DFT results

At the DFT-r2SCAN level, barium monosilicide (space group Cmcm, No. 63) shows a states at the Fermi level of 0.38 per eV per atom. At the DFT-r2SCAN level, zinc orthotellurate (space group C2/c, No. 15) shows a volume of 11.5 Å³ per atom. According to DFT-r2SCAN, TiMoGe4 (titanium molybdenum germanide) (space group C2/m, No. 12) has a unscreened plasma energy of free electrons of 4.68 eV, a least unscreened plasma energy over polarisations of 3.58 eV, a lowest plasmon of 19.27 eV, a sunlight absorbed by an opaque piece of 43 %, a daylight through a 10 nm film of 18 % and a width of hyperbolic range of 0.00 eV. At the DFT-r2SCAN level, InGaPSb (space group P3m1, No. 156) (+2.25% shear strain between [0001] and [1-100]) shows a lowest optical phonon at the zone centre (negative if imaginary) of 47.36 cm⁻¹. According to DFT-r2SCAN, Au4GaSn (space group C2/m) has a mean Bader charge (Au) of -0.40 e, a mean Bader charge (Ga) of 0.76 e and a mean Bader charge (Sn) of 0.84 e. At the r2SCAN with HSE06 band edges level, interstitial Li in β-Zn2P2O7 (space group C2/m) (in the growth that favours it most) (remark: further charges may be stable) shows a formation energy with Fermi level at valence band top (charge +1) of -2.06 eV. At the DFT-r2SCAN level, PtCu5 (space group C2/m) shows a plasma frequency of 6.54 eV, a rms Fermi velocity of 8.12 ×10⁵ m/s, a resistivity times mean free path of 9.71 ×10⁻¹⁶ Ω m², a lowest plasma frequency of 6.11 eV, a highest plasma frequency of 7.14 eV and a resistivity times mean free path along best axis of 8.37 ×10⁻¹⁶ Ω m². According to DFT-HSE06, BiCuMg30O32 (bismuth copper magnesium oxide) (space group P4/mmm, No. 123) has a formation energy of -2.61 eV per atom. According to r2SCAN+rVV10, Sr2Eu2SbAsO (space group I4mm) has a calculated band gap of 0.00 eV. At the DFT-HSE06 level, BaFe2Se4 (space group I4/m) shows a calculated least direct gap of 2.26 eV. According to DFT-r2SCAN, La2TlGe2 (lanthanum thallium germanide) (space group P4/mbm, No. 127) has an absorption of a small sphere in water (400 to 700 nm) of 15 μm²/μm³ and an absorption of a small sphere in water (700 to 1350 nm) of 4.8 μm²/μm³. At the DFT-r2SCAN level, Rh2SnS3 (rhodium tin sulfide) (space group P-3m1, No. 164) shows a states at Fermi level with spin-orbit coupling of 0.15 per eV per atom.